DFT results

Calculations on monoclinic Ti3NiPd3As4 [Pm, No. 6] with DFT (r2SCAN) yield a V/N of 16 Å3/atom. Calculations on tetragonal Ag2CdZrS4 [I-42m, No. 121] (-0.5% biaxial strain in the (100) plane) with PET-MAD-S 1.6 (machine-learned potential) yield a V/N of 25 Å3/atom.